First-principles data

We ran MACE-MPA-0 (machine-learned potential) on cubic GeTe (Fm-3m) and found that its cell volume V is 217.0 Å³ and its number of formula units Z is 4. When Cr4C3O (Cmmm, orthorhombic) is calculated with PBEsol, the unit-cell volume (Z = 2) is 135.5 Å³.